First-principles data

We ran PBE+D3(BJ) on ZnPbI$_{4}$ in P3m1, trigonal and found that its unit-cell volume is 216.0 Å³, its number of formula units Z is 1 and its volume per atom is 36.01 Å³.
We ran MACE-MPA-0 (machine-learned potential) on Pt$_{3}$SnTe$_{8}$ in P$\bar{3}$m1, trigonal and found that its unit-cell volume is 324.4 Å³ and its number of formula units Z is 1.